Simulation summary

BaAl2(P2O7)2 in P-1, substitutional titanium on the aluminum site (TiAl), optimal growth conditions for forming the defect by r2SCAN with HSE06 band edges -> formation energy in the +1 charge state with the Fermi level at the valence band maximum -3.03 eV, formation energy in the -1 charge state with the Fermi level at the valence band maximum 7.30 eV, formation energy in the -2 charge state with the Fermi level at the valence band maximum 14.43 eV, formation energy in the -3 charge state with the Fermi level at the valence band maximum 22.55 eV
MgFe(CO3)2 in R-3 by r2SCAN+U (remark: without scattering by spins) -> lattice thermal conductivity along the a axis at 300 K from the Boltzmann transport equation with r2SCAN+U 10.26 W/mK, r2SCAN+U phonon thermal conductivity in the b direction at 300 K from the Boltzmann transport equation 9.84 W/mK, lattice thermal conductivity along the c axis at 300 K (BTE, r2SCAN+U) 9.34 W/mK, lattice thermal conductivity along the most conductive direction at 300 K (BTE, r2SCAN+U) 10.51 W/mK, κl,avg (300 K, isotopically pure, BTE, r²SCAN+U) 9.73 W/mK
Na3ScU2Te6 in C2/m by r2SCAN+rVV10 -> volume per atom 31 A^3/atom
YOF in Pnma, oxygen vacancy (VO) by r2SCAN with HSE06 band edges -> 300 K emission peak width (FWHM) for capture of a VBM hole by the +1 charge state 0.77 eV
Na in P63/mmc by r²SCAN -> single-crystal elastic constant C11 11.4 GPa, single-crystal elastic constant C12 7.7 GPa, single-crystal elastic constant C13 3.7 GPa, single-crystal elastic constant C33 15.9 GPa, single-crystal elastic constant C44 2.7 GPa
Ba2Au3Ga in Fmmm by r²SCAN -> interband ε2 at 3 eV 3.8, interband ε2 at 5 eV 6.0
Na2NpGeO6 in P4_2/m, recoil-free γ-ray resonance absorption by neptunium-237 by r²SCAN -> δIS (Np, rel. to NpAl2) -58 mm/s
Ba4OBr6 in P6_3mc by r2SCAN+rVV10 shifted to the HSE06 gap -> direct absorption edge (α = 1 μm⁻¹) 5.86 eV, calculated onset–gap separation (E_onset − E_gap) 0.15 eV, direct absorption edge (α = 10 μm⁻¹) 6.22 eV, absorption coefficient at 589 nm from direct transitions 0.00 per μm, limiting efficiency of a 0.5-micrometre-thick solar cell based on the direct absorption spectrum 0.0 %
K2NaH2F in Cmcm by PBEsol -> εs 34
HfZrSbAs (11-20) in P-6m2, slab thickness = 5.8 Å by HSE06 (remark: doubtful: it includes the strain energy of another functional's geometry) -> E_surf 1.5 J m⁻²
Tc2O5 in C2/c by r²SCAN -> E_f -1.5 eV/atom
cubic HfRu(110)/cubic Ca(110) stack, coincidence cell 2 by r2SCAN+rVV10 -> work of separation 1.97 J m⁻², shortest film–substrate distance 3.02 Å, contact potential difference V_CPD 1.58 eV
Fr2Se2O5 in Cm by r2SCAN+rVV10 -> conduction-band effective mass at 21° from [101] 1.2 m0, conduction-band effective mass at 14° from [10−1] 3.1 m0, effective mass of electrons along the crystallographic b axis 15 m0
cubic perovskite CsCaCl3 in Pm-3m by PBEsol (remark: without LO-TO splitting) -> ω_max(Γ) 270 1/cm
Na2PaUS6 in P2_1/c by r²SCAN -> me* 6.70 m0
SrCuO2 in Cmcm by r2SCAN+U -> largest atom-resolved magnetic moment 0.58 μ_B, saturation magnetisation μ_0M_s 0.00 T, min(E_non-FM) − EFM -158 meV per magnetic atom
Cs2PuB2O7 in C2/c by r2SCAN+U -> absolute value of the nuclear quadrupole coupling constant of boron 2.45 MHz, frequency of the uppermost B NQR line 1.26 MHz
CoIr3 in Pmm2 by r²SCAN -> total magnetic moment per atom 0.8 μB per atom
NaAgPb2Br6 in R3 by r2SCAN+rVV10 shifted to the HSE06 gap -> n⊥c (λ = 589 nm) 2.19, nc(589 nm) 2.16
WGeAs in C2/m by r²SCAN -> volume-normalized absorption cross section of a small nanosphere in water (400–700 nm) 6.1 μm²/μm³, volume-normalized absorption cross section of a small nanosphere in water (700–1350 nm) 2.9 μm²/μm³
hexagonal NbAu2(11-20)/cubic PoO2(110) stack by r2SCAN+rVV10 -> shortest film–substrate distance 1.79 Å
ReAl15C8 in P3m1 by r²SCAN -> calculated band gap Eg 0.0 eV
Ta3Mo2Pd in P4/mmm by r²SCAN -> tantalum 5d occupation number per atom 3.8, mean energy of the filled tantalum 5d states measured from the Fermi level -2.52 eV, molybdenum 4d occupation number per atom 5.4, mean energy of the filled molybdenum 4d states measured from the Fermi level -2.27 eV, palladium 4d occupation number per atom 9.1, mean energy of the filled palladium 4d states measured from the Fermi level -4.20 eV
Sn3SSe5 in R3 by MACE-MPA-0+D3(BJ) (machine-learned potential) -> frequency of the lowest Γ-point optical mode (negative values denote imaginary frequencies) 59.79 1/cm